Simulation summary

1. rhombohedral RaGa₂As₂O₇ [R32, no. 155]: r2SCAN + SOC valence spin splitting 2 meV, conduction spin splitting 10 meV